PBEsol gives Bi2O2S in Pnnm a volume of the conventional unit cell of 173.8 Å³, a number of atoms in the cell of 10 and a volume per atom of 17.38 Å³.